First-principles data

crystal; space group; system; method; result
rhombohedral CuSe; R3m; -; r²SCAN; "reflectance R at λ = 589 nm 83.59 %; n at 589 nm 0.230; imaginary part of the refractive index at 589 nm 2.023; n at 193 nm 1.976; imaginary part of the refractive index at 193 nm 1.696"
Mg4IrPtAl2; P-6m2; -; mBEEF; "reflectance R at λ = 589 nm 53.68 %; n at 589 nm 3.152; imaginary part of the refractive index at 589 nm 3.159; n at 193 nm 1.193; imaginary part of the refractive index at 193 nm 1.782"
hexagonal Hf₆GaSi; P6̄m2; -; PBEsol; "reflectance R at λ = 589 nm 50.82 %; n at 589 nm 3.222; imaginary part of the refractive index at 589 nm 2.895; n at 193 nm 1.499; imaginary part of the refractive index at 193 nm 2.400"
PdO2F5; P1; at 1.5 GPa; rMS-RPBEl; "reflectance R at λ = 589 nm 14.17 %; n at 193 nm 0.424; imaginary part of the refractive index at 193 nm 1.721"
CuNbS3; P21/m; -; r2SCAN+D3(BJ); "reflectance R at λ = 589 nm 43.28 %; n at 589 nm 4.106; imaginary part of the refractive index at 589 nm 1.699; n at 193 nm 1.875; imaginary part of the refractive index at 193 nm 2.000"
rhombohedral PdZrF₆; R3̄; under an applied pressure of 4.5 GPa; r²SCAN; "reflectance R at λ = 589 nm 4.003 %; n at 589 nm 1.500; imaginary part of the refractive index at 589 nm 0.011; n at 193 nm 1.339; imaginary part of the refractive index at 193 nm 0.227"
orthorhombic TiSeS; Imma; 1/1 SL; HLE17; "reflectance R at λ = 589 nm 30.07 %; n at 589 nm 2.613; imaginary part of the refractive index at 589 nm 1.376; n at 193 nm 0.770; imaginary part of the refractive index at 193 nm 1.119"
tetragonal Ti₄RuAu; P4/mmm; +3.6% axial strain in the [001] direction; SCAN; "reflectance R at λ = 589 nm 58.85 %; n at 589 nm 3.849; imaginary part of the refractive index at 589 nm 3.728; n at 193 nm 1.218; imaginary part of the refractive index at 193 nm 2.468"
hexagonal CaMgGe; P6̄2m; +2.4% axial strain in the [0001] direction; PBEsol; "reflectance R at λ = 589 nm 60.63 %; n at 589 nm 4.246; imaginary part of the refractive index at 589 nm 3.953; n at 193 nm 0.761; imaginary part of the refractive index at 193 nm 1.790"
TiCo2NiSi5; P3m1; -; r²SCAN; "reflectance R at λ = 589 nm 40.16 %; n at 589 nm 3.657; imaginary part of the refractive index at 589 nm 1.660; n at 193 nm 1.918; imaginary part of the refractive index at 193 nm 2.782"
L12 TiPt3; Pm-3m; -2% uniaxial strain along [110]; r²SCAN; "reflectance R at λ = 589 nm 61.70 %; n at 589 nm 5.445; imaginary part of the refractive index at 589 nm 3.916; n at 193 nm 1.246; imaginary part of the refractive index at 193 nm 1.927"
trigonal AlB₂N₂As; P3m1; -; OFR2; "reflectance R at λ = 589 nm 22.30 %; n at 589 nm 2.788; imaginary part of the refractive index at 589 nm 0.046; n at 193 nm 3.275; imaginary part of the refractive index at 193 nm 1.583"
orthorhombic NiCo₂Ge₂; Pmma; -; r²SCAN; "reflectance R at λ = 589 nm 50.91 %; n at 589 nm 2.592; imaginary part of the refractive index at 589 nm 2.867; n at 193 nm 1.913; imaginary part of the refractive index at 193 nm 2.536"
corundum-type V₂O₃; R3̄c; -1% biaxial strain parallel to (112̄0); r²SCAN; "reflectance R at λ = 589 nm 11.90 %; n at 589 nm 1.763; imaginary part of the refractive index at 589 nm 0.609; n at 193 nm 2.667; imaginary part of the refractive index at 193 nm 1.045"
hexagonal La₂PdAs₂; P6₃/mmc; under an applied pressure of 1.5 GPa; PBEsol; "reflectance R at λ = 589 nm 38.28 %; n at 589 nm 3.460; imaginary part of the refractive index at 589 nm 1.591; n at 193 nm 1.751; imaginary part of the refractive index at 193 nm 2.300"
tetragonal BaLuCuCoO₅; P4mm; -; MVS; "reflectance R at λ = 589 nm 15.92 %; n at 589 nm 2.096; imaginary part of the refractive index at 589 nm 0.621; n at 193 nm 2.110; imaginary part of the refractive index at 193 nm 0.591"